DFT results

VCr2GaO6 (space group R3) by r²SCAN+rVV10 -> volume of the unit cell (hexagonal axes, Z = 3) 291.0 Å³
HgCd5O6 (space group C2/m) by r2SCAN meta-GGA -> cell volume 321.8 Å³, number of atoms in the cell 24, volume per atom 13.41 Å³
AgNa5O4 (space group C2/m) by r2SCAN meta-GGA -> volume of the unit cell (Z = 2) 292.0 Å³, volume per atom 14.60 Å³
Na6O2BrCl (space group Fm-3m) by DFT (PBEsol) -> volume of the conventional unit cell 736.9 Å³, number of formula units Z 4, volume per atom 18.42 Å³